First-principles data

| Compound | Symmetry | Method | States at the Fermi level [per eV per atom] |
|---|---|---|---|
| Mn2Fe | I4/mmm | DFT-r2SCAN | 0.93 |
| anti-rutile Ti<sub>2</sub>N | - | DFT-r2SCAN | 0.45 |
| Ge2SbTe4 | C2/m | r2SCAN+rVV10 | 0.36 |
| Y8GeAs3Te4 | R-3m | r2SCAN+rVV10 | 0.34 |
| Y6CoSb2 | P-62m | r2SCAN+rVV10 | 0.54 |
| Pd<sub>3</sub>CuTe | P2<sub>1</sub>/m | DFT-r2SCAN | 0.44 |
| SrMg3Pt2 | C2/m | DFT-r2SCAN | 0.32 |
| BaMg2RhGa | P4/mmm | DFT-r2SCAN | 0.38 |
| Sc<sub>12</sub>Ni<sub>6</sub>Pd | Im-3 | DFT-r2SCAN | 0.90 |
| Co<sub>6</sub>GeSi | P4/mmm | DFT-r2SCAN | 0.58 |
| Mo<sub>5</sub>Al<sub>22</sub> | Fdd2 | DFT-r2SCAN | 0.14 |
| MgFe<sub>6</sub>Ga<sub>6</sub> | Immm | DFT-r2SCAN | 0.39 |
| Sr<sub>2</sub>ScPd<sub>4</sub>Sn<sub>3</sub> | P-4m2 | DFT-r2SCAN | 0.46 |
| FrZn2F6 | P-31m | DFT-r2SCAN | 0.48 |
| Sr2LaMn3O9 | C2/c | r2SCAN+U | 0.009 |
| Zr2Ni2Rh | P4/mbm | DFT-r2SCAN | 0.83 |
| Ag<sub>5</sub>Zn<sub>5</sub>Ga<sub>2</sub> | C2/m | DFT-r2SCAN | 0.24 |
| Sc<sub>3</sub>O<sub>2</sub>Se<sub>2</sub> | C2/m | DFT-r2SCAN | 0.49 |
| Hf<sub>4</sub>TaZn<sub>3</sub> | P4/mmm | DFT-r2SCAN | 0.64 |
| Ta<sub>3</sub>Te<sub>2</sub>Se<sub>4</sub> | P3m1 | r2SCAN+rVV10 | 0.42 |
| YbRhSn | P-62m | DFT-r2SCAN | 0.97 |
| Ba<sub>3</sub>TiBi<sub>3</sub> | Cmce | r2SCAN+rVV10 | 0.38 |
| Sc<sub>4</sub>AgAl<sub>3</sub> | P4/mmm | DFT-r2SCAN | 0.71 |
| Y<sub>3</sub>NbPd<sub>12</sub> | P4/mmm | DFT-r2SCAN | 0.18 |
| Au<sub>2</sub>Zn | Immm | DFT-r2SCAN | 0.25 |
| TiMn<sub>2</sub>Ir<sub>3</sub> | Cmmm | DFT-r2SCAN | 0.35 |
| Mg<sub>11</sub>Cu<sub>4</sub>In<sub>9</sub> | Cmmm | DFT-r2SCAN | 0.34 |
| SmCu2Ge2 | I4/mmm | DFT-r2SCAN | 0.24 |
| LaPt<sub>3</sub>Sn | I4mm | DFT-r2SCAN | 0.47 |
| Co<sub>6</sub>Ga<sub>5</sub>Al | Cmmm | DFT-r2SCAN | 0.31 |
| BaPtAuSb2 | P21/m | r2SCAN+rVV10 | 0.31 |
| MgFeRhIr | F-43m | DFT-r2SCAN | 0.36 |